Calculated properties

PET-OMAD-S (machine-learned potential) gives Hg₂ZnSeTe₂ (Imm2) (-1.2% uniaxial strain along [100]) a lowest q = 0 optical phonon frequency ν_opt (minus sign if imaginary) of 14.87 cm^-1.
r²SCAN+rVV10 predicts that I41/amd ThSiO4(110) on Pmn21 Cu2ZnSiS4(110), fit 2 has a work of separation of 0.688 J/m2, a smallest cross-interface atomic separation of 2.01 angstrom and a dipole-induced potential shift at the interface of -0.548 eV.
r²SCAN predicts that UCoAs₂ (P4/nmm) has a partial DOS of U 6d states at EF per eV and U atom of 0.18, a partial DOS of U 5f states at EF per eV and U atom of 1.21, a partial DOS of Co 3d states at EF per eV and Co atom of 0.44, a partial DOS of As 4s states at EF per eV and As atom of 0.014 and a partial DOS of As 4p states at EF per eV and As atom of 0.17.
r²SCAN predicts that Sc₃NiPt₂ (P-3m1) has a reflectance (λ = 450 nm) of 26 %, a reflectance (λ = 550 nm) of 41 %, a reflectance (λ = 633 nm) of 54 % and a reflectance (λ = 650 nm) of 56 %.
r²SCAN gives Sc₄CS (C2/m) a heat of formation of -1.0 eV atom⁻¹.
r²SCAN gives NaNiIO₆ (P312) (at 600 K) a median phonon mean free path for heat conduction of 17 nm, a median heat-carrier speed of 3.5 km/s and a median τ of heat-carrying phonons of 4.9 ps.
HSE06 predicts that ScAgZnAl (F-43m) (+1% biaxial strain in the (001) plane) (remark: without LO-TO splitting) has a highest Γ-point phonon frequency of 242 cm^-1.
HSE06 gives K2PbHfTe4 (P2/m) (at 2 GPa) a lattice constant a of 7.788 angstrom, a length of lattice vector b of 4.312 angstrom, a cell parameter along the c axis of 8.263 angstrom, a ρ of 6.080 g/cc, a mean nearest-neighbour (NN) spacing of 3.062 angstrom and a shortest Hf–X distance (X in the first shell) of 2.865 angstrom.